Calculated properties

## Cu3Ag (space group C2/m)
r²SCAN results
formation energy: 0.11 eV/atom

## SrIn2Sn2 (space group I4/mmm)
r²SCAN results
EFG tensor eigenvalue V_zz for Sr: -1.50 ×10²¹ V/m²
asymmetry parameter η of the Sr EFG tensor: 0.00
Sr quadrupolar coupling magnitude: 11.1 MHz
highest NQR transition frequency for Sr: 1.85 MHz
EFG tensor eigenvalue V_zz for In: -7.89 ×10²¹ V/m²
asymmetry parameter η of the In EFG tensor: 0.00

## HfTi2AlN (space group P4/mmm)
r²SCAN results
unscreened plasma frequency: 1.93 eV
rms band velocity at the Fermi level: 2.00 ×10⁵ m/s
product of electrical resistivity ρ and carrier mean free path λ: 30.0 ×10⁻¹⁶ Ω m²
plasma frequency along the direction where it is lowest: 1.87 eV
ħω_p (max): 1.96 eV
figure of merit ρλ along the optimal transport axis: 28.1 ×10⁻¹⁶ Ω m²

## α-Al2O3 (space group R-3c), Li substitutional on Al (Li_{Al})
r²SCAN results
(-1/0) defect level above the top of the valence band: 0.48 eV
(-2/-1) defect level above the top of the valence band: 0.87 eV

## K2BiSbS4 (space group P2/m)
r2SCAN+rVV10 results
EFG tensor eigenvalue V_zz for Bi: 2.93 ×10²¹ V/m²
asymmetry parameter η of the Bi EFG tensor: 0.11
Bi quadrupolar coupling magnitude: 29.9 MHz
highest NQR transition frequency for Bi: 4.97 MHz
EFG tensor eigenvalue V_zz for Sb: 1.19 ×10²¹ V/m²
asymmetry parameter η of the Sb EFG tensor: 0.25

## Na4BiInO6 (space group C2)
r²SCAN results
incompressibility: 82 GPa

## CuF (space group F-43m)
r2SCANh results
formation energy: -1.02 eV/atom

## Pb2Cd(BO3)2 (space group C2/m)
r2SCAN shifted to the HSE06 gap results
refractive index extrapolated to infinite wavelength: 2.10
ion-clamped dielectric constant: 4.41
n at 589 nm: 2.16
birefringence Δn at long wavelengths: 0.152
589 nm birefringence: 0.175
V_d: 24

## Ti2TaSn (space group P4_2/mmc), Hf substitutional on Ti (Hf_{Ti}), 1 in 16
PET-OMat-S (machine-learned potential) results
substitution energy: 0.18 eV

## Zr8Co2C (space group C2/m)
r²SCAN results
remark: metallic, and in good metals electrons carry most of the heat
K/μ: 2.17
longitudinal sound velocity v_L: 5.09 km/s
transverse elastic wave velocity v_t: 2.72 km/s
average speed of sound: 3.04 km/s
Debye characteristic temperature: 338 K
minimal lattice thermal conductivity (k_min): 0.82 W/m·K

## Cr2FeIr6 (space group Fmmm)
r²SCAN results
net spin moment: 0.00 Bohr magnetons per atom

## Cs2NaPuCl6 (space group I4/m)
r2SCAN+U results
theoretical electronic band gap: 2.06 eV